formula, symmetry, method, calculated band gap [eV]
AlH4, P-31m, HSE06, 5.19